Simulation summary

Calculations on SnSi3Ge4 (P3m1) with optB88-vdW yield a cell volume of 192.5 Å³, a number of formula units Z of 1 and a volume per atom of 24.06 Å³.

Calculations on BaTiP2 (C2/m) with HSE06 yield a unit-cell volume (8 atoms) of 179.9 Å³ and a volume per atom of 22.49 Å³.

Calculations on Zr3GeO8 (Pmmm) with PBEsol yield a volume of the conventional unit cell of 143.9 Å³, a number of formula units Z of 1 and a volume per atom of 11.99 Å³.

With rVV10, we obtain for D022 VAl3 a cell volume V of 117.6 Å³ and a number of atoms in the cell of 8.

With r2SCAN, we obtain for LaPd4Al2 (I4/mmm) a unit cell volume of 242.8 Å³, a number of atoms in the cell of 14 and a volume per atom of 17.34 Å³.

Calculations on Cd2Zn2TeSe3 (C2) with r²SCAN+rVV10 yield a unit-cell volume (16 atoms) of 425.8 Å³.

With r²SCANh, we obtain for AlSiP3 (Pnma) a unit cell volume (20 atoms) of 354.0 Å³.

Calculations on CeNi6Si2 (Cmcm) with r2SCAN yield a cell volume V (36 atoms) of 495.4 Å³.

Calculations on TlCu12Al11Te12S12 (P1) with B3LYP yield a unit cell volume of 1164 Å³ and a number of formula units Z of 1.

With SevenNet-l3i5+D3(BJ) (machine-learned potential), we obtain for Tl2O (R-3m) a cell volume V (hexagonal axes) of 416.0 Å³ and a number of atoms in the cell of 18.

With PBEsol, we obtain for HfPd8 (I4/mmm) a unit cell volume (Z = 2) of 269.6 Å³.

Calculations on YIn4N5 (I4/mmm) with r2SCAN yield a cell volume V of 261.5 Å³ and a number of atoms in the cell of 20.